- BaAgAuF₁₂ in Pmm2, #25: PET-MAD-S 1.6+D3(BJ) (machine-learned potential) unit cell volume (Z = 1) 247.6 Å³, volume per atom 16.51 Å³
- BaCuP in P6₃/mmc, #194: GGA-PBE unit-cell volume 141.4 Å³, number of atoms in the cell 6
- NiCu in Cmmm: EAM (force field) unit-cell volume 47.70 Å³, number of formula units Z 2
- CsSbS₂ in P2₁/c, #14: vdW-DF2 cell volume 587.5 Å³, number of formula units Z 4
- Pd₆Ag₃Te in P2/m, #10: r2SCAN meta-GGA volume of the unit cell (10 atoms) 162.9 Å³, volume per atom 16.29 Å³
- Hg₂ZnSe₃ in Imm2, #44: r2SCAN meta-GGA unit-cell volume (12 atoms) 324.5 Å³
- Mn5Fe2S8 in P-4: r²SCAN+rVV10 unit cell volume 311.1 Å³, number of formula units Z 1
- HfZrTi₂Te₈ in P2/m, #10: r²SCAN+D3(BJ) conventional cell volume 344.2 Å³, number of formula units Z 1, volume per atom 28.69 Å³
- HfZr2Co3Zn3In3 in Imm2: optB88-vdW unit cell volume (24 atoms) 392.1 Å³
- AuGaSeS in C2, #5: r2SCAN meta-GGA unit cell volume 403.9 Å³, number of atoms in the cell 16
- cubic Heusler Ni₂MnGa: HSE06+D3 cell volume (Z = 4) 193.3 Å³, volume per atom 12.08 Å³
- Na2FeCl4 in I41/amd: r²SCAN+U cell volume 1312 Å³, number of formula units Z 8
- MgZn₂Ga₃ in Cmmm, #65: HSE06 hybrid DFT conventional cell volume (12 atoms) 207.3 Å³
- Al₂IrO₆ in P321, #150: r2SCAN meta-GGA cell volume V (Z = 3) 254.9 Å³
- cubic double perovskite Ba₂ZnWO₆: r2SCAN meta-GGA cell volume 538.9 Å³, number of atoms in the cell 40, volume per atom 13.47 Å³
- NiMnAl₂O₆ in R3, #146: r²SCAN+U cell volume V (hexagonal axes) 269.4 Å³, number of formula units Z 3